Calculated properties

Task: estimate the DFT-PBEsol result for Sn4STe3 in C2/m.
Answer: volume of the conventional unit cell 464.5 Å³ and number of atoms in the cell 16

Task: estimate the DFT-r2SCAN result for MnInAs in P4/nmm.
Answer: unit cell volume 143.4 Å³ and number of formula units Z 2